DFT results

β-KSiH3 (space group Pnma) by r²SCAN → energy above hull 40 meV/atom, cohesive energy 2.69 eV/atom, density 1.46 g/cm³
Ca4GeN4 (space group P21/c), interstitial Ge, in the growth that favours it most by r²SCAN with HSE06 band edges (remark: further charges may be stable) → formation energy with Fermi level at valence band top (charge +1) 2.09 eV, formation energy with Fermi level at valence band top (charge 0) 3.45 eV, formation energy with Fermi level at valence band top (charge -1) 5.30 eV, formation energy with Fermi level at valence band top (charge -2) 7.66 eV
tetragonal Ag3Pt (space group I4/mmm) by PBEsol → density of states within about 0.2 eV of the Fermi level 0.300 states/eV per atom, mean Fermi velocity 8.963 10⁵ m/s, shear modulus (Hill average) 43.57 GPa, Young's modulus (Hill average) 119.4 GPa, elastic constant C11 188.6 GPa, elastic constant C12 130.2 GPa
FeCoAs (space group P-62m) by r²SCAN → rms displacement along one axis at 298 K (Fe) 0.088 Å, rms displacement along one axis at 298 K (Co) 0.073 Å, rms displacement along one axis at 298 K (As) 0.072 Å